DFT results

r²SCAN+U predicts that BiCrGeO₆ (P4₂nm) has a mean local plus induced spin moment per Cr atom of 3 μ_B.